Calculations on Rb2TeO3 (C2/m) with PET-OMAD-S (machine-learned potential) yield a cell volume (Z = 4) of 561.2 Å³.

Calculations on YSc3As3S (Amm2) with PET-OMAD-S (machine-learned potential) yield a volume of the unit cell of 321.2 Å³ and a number of formula units Z of 2.